Calculated properties

## SnAgZrMg in Pmmm
DFT (r2SCAN) results
imaginary dielectric function ε<sub>2</sub> (interband only) at 3 eV: 13
imaginary dielectric function ε<sub>2</sub> (interband only) at 5 eV: 11

## K2NiP2 in Cmcm
r2SCAN shifted to the HSE06 gap results
zero-frequency electronic refractive index: 2.59
ε<sub>∞</sub>: 6.70
index of refraction n for 589 nm light: 3.30
long-wavelength refractive-index anisotropy: 0.405
Δn(589 nm): 1.260
E<sub>onset</sub> (direct absorption, α = 1/μm): 2.12 eV

## Fe<sub>7</sub>Ta<sub>6</sub> in R-3m
DFT (r2SCAN) results
formation energy: -0.09 eV per atom

## Al<sub>4</sub>SrO<sub>7</sub> in Pmn2<sub>1</sub>, (100)-oriented surface, terminated by half a layer of SrO over Al
DFT (r2SCAN) results
specific surface energy: 1.50 J/m2

## Zn<sub>4</sub>Zr<sub>3</sub>Sc in P4/mmm
DFT (r2SCAN) results
formation energy: -0.34 eV per atom

## W<sub>3</sub>NbS<sub>8</sub> in Pm, free-standing 2D crystal, 1 layer
r2SCAN+D3(BJ) results
formation energy: -0.98 eV per atom

## B<sub>4</sub>C in Cm, F<sub>C</sub>, site 2a at 0.82 0 0.7
hybrid DFT (HSE06) results
ε(1+/1-) − E<sub>v</sub>: 1.84 eV
E<sub>c</sub> − ε(1+/1-): 1.95 eV

## Fm-3m AgBr(100) on P4/nmm BaHfN2(001), fit 2
r2SCAN+rVV10 with HSE06 band edges results
ΔE<sub>v</sub> (AgBr relative to BaHfN<sub>2</sub>): -1.63 eV
ΔE<sub>c</sub> (AgBr relative to BaHfN<sub>2</sub>): -1.83 eV

## SnBi<sub>2</sub>SrO<sub>6</sub> in R3
DFT (r2SCAN) results
Raman shift Δν̃ of the most intense peak: 73 cm⁻¹
area percentage of the strongest Raman peak: 34
differential Raman cross section per unit volume of the strongest line: 1200 ×10⁻⁹ per cm per sr
differential Raman cross section per unit volume summed over all lines: 3500 ×10⁻⁹ per cm per sr
average electronic dielectric constant: 5.08

## Pt<sub>2</sub>PaLaGe<sub>2</sub> in P-3m1
DFT (r2SCAN) results
calculated band gap E<sub>g</sub>: 0.00 eV

## Ni<sub>2</sub>Ca<sub>5</sub>Sr<sub>2</sub> in Cmce
DFT (r2SCAN) results
minimum Ni–Ni interatomic distance: 2.34 Å
minimum Ca–Ni interatomic distance: 2.95 Å
minimum Sr–Sr interatomic distance: 3.96 Å

## In<sub>2</sub>SbAs in P-4m2
r2SCAN+rVV10 results
B/G: 2.10
longitudinal elastic wave velocity (v<sub>l</sub>): 3.88 km/s
transverse sound velocity: 2.09 km/s
average acoustic velocity: 2.34 km/s
Debye temperature T<sub>D</sub>: 221 K
minimum lattice thermal conductivity: 0.45 W/mK